Simulation summary

crystal, symmetry, case, functional, thermoelectric power at 900 K and a carrier density of 1e+18 cm⁻³ [μV K⁻¹], thermoelectric power at 900 K and a carrier density of 1e+19 cm⁻³ [μV K⁻¹], thermoelectric power at 900 K and a carrier density of 1e+20 cm⁻³ [μV K⁻¹], thermoelectric power at 900 K and a carrier density of 1e+21 cm⁻³ [μV K⁻¹]
C2H2BrN3Zn, P21/c, electrons, HSE06 + spin-orbit coupling, -769, -571, -372, -172